HSEsol gives a slab model of the (101) surface of Al6Ta (approx. thickness: 8 Å, orientation: {771} (parent cubic basis), substitution: Cu for outermost Al) a near-Fermi-level density of states (DOS, window half-width ≈ 0.2 eV) of 0.428 states/eV per atom.
HSE12s predicts that AlPtW6 in Pm-3 has a near-Fermi-level density of states (DOS, window half-width ≈ 0.2 eV) of 0.285 states/eV per atom.
r2SCAN+SOC predicts that In2MgP2 in P63/mmc has a near-Fermi-level density of states (DOS, window half-width ≈ 0.2 eV) of 0.035 states/eV per atom.
SOGGA gives Nb2Al3 in Fdd2 a near-Fermi-level density of states (DOS, window half-width ≈ 0.2 eV) of 0.591 states/eV per atom.
GGA-PBEsol gives FeNiSb in P-62m (remark: not the ground state) a near-Fermi-level density of states (DOS, window half-width ≈ 0.2 eV) of 0.889 states/eV per atom, a spin polarisation near the Fermi level of -59.45 %, a maximum local spin moment of 2.154 Bohr magnetons, a magneto-crystalline anisotropy energy per atom (positive values indicate an easy axis) of -0.156 meV atom⁻¹, a MCA energy density (+ easy axis, − easy plane) of -1.724 MJ/m³ and an orbital part of the moment on the most strongly magnetic element of 0.089 Bohr magnetons.
GGA-PBEsol gives Sc2O in P-3m1 a near-Fermi-level density of states (DOS, window half-width ≈ 0.2 eV) of 0.872 states/eV per atom, an avg. Fermi velocity vF of 2.530 10⁵ m/s, a direction-averaged Drude plasma frequency of 3.209 eV, a basal-plane Drude plasma energy ħω_p of 3.281 eV, an unscreened plasma frequency along c of 3.058 eV and a direction-averaged ρλ of 12.90 10⁻¹⁶ Ω m².
r2SCAN-L gives FeW4 in I4/m (cell parameters taken from Cr4Fe) a near-Fermi-level density of states (DOS, window half-width ≈ 0.2 eV) of 0.688 states/eV per atom, a spin polarisation near the Fermi level of 14.86 % and a maximum local spin moment of 1.275 Bohr magnetons.
r²SCAN gives V4Mn in R-3m a near-Fermi-level density of states (DOS, window half-width ≈ 0.2 eV) of 1.016 states/eV per atom.
GGA-PBEsol predicts that LaHg2Cd in Fm-3m (remark: doubtful) has a near-Fermi-level density of states (DOS, window half-width ≈ 0.2 eV) of 0.391 states/eV per atom and an avg. Fermi velocity vF of 9.197 10⁵ m/s.
HSE12s+SOC gives the (001) surface of NbSi in P213 (10.0 Å film) a near-Fermi-level density of states (DOS, window half-width ≈ 0.2 eV) of 0.415 states/eV per atom.
GGA-PBEsol gives rhombohedral Bi (-1.5% [11-20] uniaxial strain) (remark: doubtful: the k-mesh, or the interpolation on it, may be too coarse) a near-Fermi-level density of states (DOS, window half-width ≈ 0.2 eV) of 0.108 states/eV per atom.
AM05 predicts that VCo in P4/nmm has a near-Fermi-level density of states (DOS, window half-width ≈ 0.2 eV) of 1.206 states/eV per atom, an avg. Fermi velocity vF of 1.732 10⁵ m/s, a spin polarisation near the Fermi level of -50.52 % and a maximum local spin moment of 0.960 Bohr magnetons.